InGa3As4 (I-42m)
functional: HSE06
theoretical band gap Eg: 0.9 eV
experimental value: In0.25Ga0.75As (alloy, F-43m): band gap = 1.18 eV (film, strained on GaAs, optical measurement)

tetragonal Ca-Pd-Pt compound Ca4PdPt3 (P4/mmm, No. 123)
functional: r2SCAN
ħω_p: 3.00 eV
Fermi-surface rms average of vF: 5.76 ×10⁵ m/s
ρ0λ product: 34.5 ×10⁻¹⁶ Ω m²
minimum plasma frequency: 2.64 eV
Drude plasma energy (maximum over directions): 3.16 eV
best-axis ρλ: 31.5 ×10⁻¹⁶ Ω m²

cubic Rh-Zn-Sn compound Rh2ZnSn (Fm-3m, No. 225)
functional: r2SCAN
interband imaginary permittivity ε″ at 0.5 eV: 12
interband imaginary permittivity ε″ at 0.75 eV: 21
interband imaginary permittivity ε″ at 1 eV: 19
interband imaginary permittivity ε″ at 1.25 eV: 17
interband imaginary permittivity ε″ at 1.5 eV: 16
interband imaginary permittivity ε″ at 2 eV: 16

FeB-type TiB (001)/cubic ZnGa2O4 (100)
functional: r2SCAN+rVV10
shortest film–substrate distance: 1.45 angstrom
interface dipole: -1.35 eV

(010) orthorhombic Ti-Bi compound TiBi2 surface (Fddd, No. 70), 10.1 Å thick film
functional: LDA
surface energy: 0.9 J m⁻²

monoclinic Ni3B (nickel boride) (P21/m, No. 11)
functional: r2SCAN
CIE L*: 80
color coordinate a*: 4
b* (CIELAB color): 10
metric chroma C*ab: 11

Ba2YCu4O8 (Y124)
functional: RPBE
formation energy: -1.5 eV per atom

rhombohedral Bi2Se3 (0001)/hexagonal K3As (0001)
functional: r2SCAN+rVV10
interfacial work of separation: 0.692 J m⁻²
shortest film–substrate distance: 3.21 angstrom